First-principles data

compound & symmetry & theory & result \\
\hline
gamma-BiB$_{3}$O$_{6}$ & P2$_{1}$/c & DFT-r2SCAN & effective hole mass 15° away from the [10$\bar{1}$] direction 2.3 m_0; effective hole mass 14° away from the [101] direction 2.8 m_0; m$_{h}$* (∥ b) 3.1 m_0 \\
LiNp$_{5}$S$_{8}$ & P1 & DFT-r2SCAN & effective hole mass 22° away from the [10$\bar{1}$] direction 4.6 m_0; hole mass 20° off the (010) normal 9.0 m_0; effective hole mass 14° away from the [101] direction 10 m_0 \\
Zn2AlCr3S8 & R-3m & DFT-r2SCAN & effective mass of holes in the a–b plane 2.3 m_0; m$_{h}$* along c 2.1 m_0 \\
TlPbI$_{3}$ & Cmcm & r²SCAN+rVV10 & m$_{h}$* along c 0.62 m_0; a-axis hole mass m$_{h}$,a 0.76 m_0; m$_{h}$* (∥ b) 1.0 m_0 \\
NaSb(SO$_{4}$)$_{2}$ & C2/m & DFT-r2SCAN & m$_{h}$* (∥ b) 1.0 m_0; a-axis hole mass m$_{h}$,a 4.1 m_0 \\
Tl$_{2}$Hg(SeO$_{3}$)$_{2}$ & R$\bar{3}$m & DFT-r2SCAN & effective mass of holes in the a–b plane 3.6 m_0; m$_{h}$* along c 0.93 m_0 \\
Rb$_{2}$AgAsS$_{4}$ & P$\bar{1}$ & r²SCAN+rVV10 & effective mass of holes at 10° to the b-axis 1.3 m_0; hole effective mass m$_{h}$* at 22° from the (100) normal 2.8 m_0; hole mass 3° off the ab-plane normal 11 m_0 \\
Cu$_{3}$AuS$_{2}$ & P1 & DFT-r2SCAN & effective hole mass 24° away from the [1$\bar{1}$0] direction 0.29 m_0; effective hole mass 15° away from the [110] direction 0.87 m_0; valence-band hole effective mass at an angle of 11° to c 1.6 m_0 \\
LiMoO$_{2}$(PO$_{4}$) & P2$_{1}$/c & DFT-r2SCAN & effective mass of holes at 8° to the a-axis 4.2 m_0; hole mass 8° off the ab-plane normal 9.4 m_0; m$_{h}$* (∥ b) 17 m_0 \\
HgWO4 & C2/c & DFT-r2SCAN & effective hole mass 19° away from the [101] direction 0.71 m_0; m$_{h}$* (∥ b) 2.4 m_0; valence-band hole effective mass at an angle of 23° to c 2.4 m_0 \\
Rb$_{2}$LiPbBr$_{5}$ & Cmc2$_{1}$ & r²SCAN+rVV10 & m$_{h}$* (∥ b) 0.91 m_0; a-axis hole mass m$_{h}$,a 2.0 m_0; m$_{h}$* along c 3.4 m_0 \\
YWN$_{3}$ & Pm & DFT-r2SCAN & effective mass of holes at 10° to the a-axis 0.42 m_0; m$_{h}$* (∥ b) 0.48 m_0; hole mass 10° off the ab-plane normal 2.4 m_0 \\
PdIrF$_{6}$ & P$\bar{3}$1c & DFT-r2SCAN & effective mass of holes in the a–b plane 9.7 m_0; m$_{h}$* along c 7.2 m_0 \\
Ca$_{3}$C$_{3}$Te & P$\bar{6}$m2 & DFT-r2SCAN & effective mass of holes in the a–b plane 0.53 m_0; m$_{h}$* along c 0.58 m_0 \\
KMgNiCl$_{6}$ & C2 & r²SCAN+U+rVV10 & effective mass of holes at 2° to the a-axis 6.9 m_0 \\
Al$_{2}$GeS & I$\bar{4}$2d & DFT-r2SCAN & effective mass of holes in the a–b plane 0.71 m_0; m$_{h}$* along c 0.64 m_0 \\
TlCo2CrCl8 & R-3 & r²SCAN+U+rVV10 & effective mass of holes in the a–b plane 5.2 m_0; m$_{h}$* along c 20 m_0 \\
HgBr2 & Cmc21 & r²SCAN+rVV10 & m$_{h}$* along c 1.4 m_0; m$_{h}$* (∥ b) 2.0 m_0; a-axis hole mass m$_{h}$,a 2.7 m_0 \\
TlPaOS$_{2}$ & P4/mmm & DFT-r2SCAN & effective mass of holes in the a–b plane 0.46 m_0; m$_{h}$* along c 17 m_0 \\
FePO4 & P6422 & r²SCAN+U & effective mass of holes in the a–b plane 2.6 m_0; m$_{h}$* along c 3.3 m_0 \\
Na$_{2}$SrNpO$_{4}$ & P2/m & DFT-r2SCAN & m$_{h}$* (∥ b) 2.5 m_0; m$_{h}$* along c 17 m_0 \\
GaAsO$_{4}$ & C222$_{1}$ & DFT-r2SCAN & a-axis hole mass m$_{h}$,a 4.4 m_0; m$_{h}$* along c 5.3 m_0; m$_{h}$* (∥ b) 12 m_0 \\
ScMoO4F & C2/m & DFT-r2SCAN & m$_{h}$* (∥ b) 3.4 m_0; hole mass 4° off the ab-plane normal 3.6 m_0; effective mass of holes at 4° to the a-axis 16 m_0 \\
Na2Rh2GeO6 & C2/m & DFT-r2SCAN & m$_{h}$* (∥ b) 3.4 m_0; effective mass of holes at 2° to the a-axis 5.7 m_0 \\